crystal & symmetry & case & theory & adhesion work on the Au(111) surface (r2SCAN meta-GGA) [J/m^2] & r2SCAN wetting ratio with Au(111) & r2SCAN interface energy with Au(111) [J/m^2] \\
\hline
Ta$_2$V$_4$O$_9$ & P$\bar{3}$c1, trigonal & partner: Au(111) & DFT-r2SCAN & 1.32 & 0.77 & 1.03 \\